- LaBiSe (P4/nmm): r2SCAN+rVV10 unit cell volume 175.9 Å³, number of atoms in the cell 6
- Zn$_{5}$Se$_{4}$S (#160): HSE06+D3 unit cell volume (hexagonal axes) 648.0 Å³, number of formula units Z 3
- ZrK$_{2}$S$_{3}$ (#63): r2SCAN+rVV10 volume of the conventional unit cell 681.4 Å³, number of formula units Z 4
- hafnium tin carbide MAX phase (#194): r²SCAN volume of the unit cell 138.5 Å³, number of formula units Z 2
- SnEuF$_{7}$ (#4): r²SCAN volume of the conventional unit cell 280.8 Å³, number of formula units Z 2, volume per atom 15.60 Å³
- CoLaGe$_{2}$ (#63): r²SCAN cell volume (Z = 4) 310.4 Å³, volume per atom 19.40 Å³
- palladium diselenide (#58): r²SCAN cell volume V 124.8 Å³, number of formula units Z 2
- SrCdF4 (R-3m): PET-MAD-S 1.6 (machine-learned potential) unit cell volume (hexagonal axes) 260.9 Å³, number of atoms in the cell 18
- SrCaLa4In2N2 (I4/mmm): r2SCAN+SOC volume of the unit cell 537.8 Å³, number of atoms in the cell 20
- ordered W$_{0.5}$Mo$_{0.5}$S$_{0.5}$Te$_{1.5}$ (#156): rev-vdW-DF2 volume of the unit cell (6 atoms) 139.6 Å³, volume per atom 23.27 Å³
- Ta2HfVN4 (P4mm): MACE-MPA-0 (machine-learned potential) volume of the unit cell (8 atoms) 85.10 Å³
- NaKCsSb (#164): GGA-PBEsol unit cell volume (8 atoms) 321.7 Å³, volume per atom 40.21 Å³
- BeIr$_{2}$SrB (#107): r²SCAN unit-cell volume 172.0 Å³, number of atoms in the cell 10, volume per atom 17.20 Å³
- SnAu$_{5}$As$_{2}$ (#71): r²SCAN unit cell volume (16 atoms) 319.7 Å³
- ε-iron oxyhydroxide: r2SCAN+U volume of the unit cell (Z = 2) 66.64 Å³
- MnCuK$_{2}$Cl$_{6}$ (#83): r2SCAN+rVV10 volume of the unit cell 227.5 Å³, number of formula units Z 1, volume per atom 22.75 Å³